Simulation summary

Within DFT (r2SCAN), hexagonal Tl3Lu5 (space group P6_3/mcm) is found to have a bare Drude plasma energy of 1.95 eV, a position of the lowest plasmon resonance of 13.15 eV, a solar-weighted absorptance of an optically thick sample of 46 %, a VLT (10 nm film) of 26 %, a spectral width of the indefinite-permittivity range of 0.00 eV and a ⟨ε_2^inter⟩ (800–2500 nm) of 31.
a-S0.6Ge0.4 was studied in r2SCAN+rVV10 (remark: a learned potential made the glass), where its high-frequency relative permittivity (ε_∞) equals 6.10 and its static dielectric constant equals 11.1.
Within r2SCAN+rVV10, triclinic C9H14CdN3NaO10 (space group P-1) is found to have an average Na Bader charge of 0.91 e, an average Cd Bader charge of 1.34 e, an average C Bader charge of 1.10 e, an average O Bader charge of -1.26 e, an average N Bader charge of -1.30 e and an average H Bader charge of 0.31 e.
La2CoN2 (space group I4/mmm) (double counting: fixed, bands: pbesol, kelvin: 600) was studied in PBEsol+DMFT at 600 K with a fixed double counting, paramagnetic, where its energy gap from paramagnetic DMFT equals 0.0 eV, its DFT+DMFT mass enhancement factor equals 3.34, its Sommerfeld constant per formula unit calculated within DMFT equals 39.0 mJ/(mol K²), its largest PM-state long-lived site magnetic moment along one axis calculated with DMFT equals 1.16 Bohr magnetons and its maximum root-mean-square z component of the instantaneous local moment in DMFT equals 1.71 Bohr magnetons.